DFT results

| Crystal | Symmetry | Theory | Result |
|---|---|---|---|
| O23 Zr12 | P1 | r²SCAN | magnetic moment 0.00 Bohr magnetons per atom |
| Hf2ZrSb | P42/mmc | r²SCAN | magnetic moment 0.00 Bohr magnetons per atom |
| Ac1 Cs2 Np1 Se4 | P2/m | r2SCAN+rVV10 | formation energy per atom -1.94 eV per atom |
| Ca2AuGa3 | Cm | r²SCAN | C46 11.2 GPa |